* CaMg₂Au₄Zn in R-3m, no. 166: DFT-r2SCAN (remark: metallic, and in good metals electrons carry most of the heat) bulk/shear modulus ratio 3.25, v_l 3.04 km/s, speed of sound (transverse waves) 1.42 km/s, average elastic wave velocity v_m 1.60 km/s, Θ_D 178 K, glass limit of κ_lat 0.46 W/mK
* LiSc₂Ir in Fm-3m, no. 225: DFT-r2SCAN calculated bandgap energy 0.00 eV
* Na₃Ho₂ScSe₆ in C2/m, no. 12: r²SCAN+rVV10 (remark: 4f levels left out) energy above the convex hull 5 meV atom⁻¹, density 5.28 g/cc
* Ba₆AuZn₅ in Cmmm, no. 65: DFT-r2SCAN cell volume per atom 33.5 Å³ per atom
* Ti₂Pt₂GeSi in Pm, no. 6: DFT-HSE06 calculated bandgap energy 1.65 eV
* RbCoCrF₆ in C2/m, no. 12: r²SCAN+U N_V (300 K) 1.5e+21 cm^-3, splitting between the top valence band and the next same-spin band 0.00 eV, energy distance to the opposite-spin VBM 0.45 eV
* cubic InP(100) with a cubic CaSe(100) overlayer: r²SCAN+rVV10 separation work 0.87 J/m^2, shortest nearest-neighbour distance across the interface 2.95 Å, interface dipole barrier -1.03 eV
* AlSbGa2Se4Te2 in R3m, 1 + 1 superlattice: vdW-DF-cx (remark: doubtful: it includes the strain energy of another functional's geometry) E_f -0.40 eV atom⁻¹
* Y₃CuGe₂ in Pnma, no. 62: DFT-r2SCAN average atomic basin volume of yttrium from Bader analysis 17.6 Å³, average atomic basin volume of copper from Bader analysis 20.6 Å³, average atomic basin volume of germanium from Bader analysis 31.7 Å³
* MnFe₃S₄ in P-43m, no. 215: DFT-r2SCAN average Mn Bader charge 0.92 e, average Fe Bader charge 0.99 e, average S Bader charge -0.97 e
* AsTe2 in P-3m1, (10-10) surface, 14.3 Å film: HLE17 (remark: doubtful) density of states within about 0.2 eV of the Fermi energy 0.553 states/eV per atom
* HgP2 in R3m: DFT-r2SCAN RMS displacement per Cartesian direction of P atoms at 0 K 5.2 pm, RMS displacement per Cartesian direction of P atoms at 300 K 10.5 pm, RMS displacement per Cartesian direction of Hg atoms at 0 K 5.0 pm, RMS displacement per Cartesian direction of Hg atoms at 300 K 19.5 pm